## Rb2Ge2Se5 in C2/c, temperature: 200
r2SCAN+rVV10 results
lattice contribution to the thermal conductivity at 200 K, maximized over direction (Boltzmann equation, r2SCAN functional): 0.41 W/m-K
isotropic average of the lattice thermal conductivity tensor at 200 K without isotopic disorder (phonon Boltzmann equation, r2SCAN meta-GGA): 0.32 W/m-K
four-phonon (4ph) share of scattering among the phonons responsible for heat transport at 200 K from the Peierls–Boltzmann equation in r2SCAN: 15 %
phonon mean free path at which the normalized cumulative κL reaches 0.5 (BTE with r2SCAN, T = 200 K): 12.0 nm
BTE-calculated LTC along the a axis at 200 K using r2SCAN: 0.36 W/m-K
phonon thermal conductivity along b at 200 K from r²SCAN Boltzmann transport calculations: 0.27 W/m-K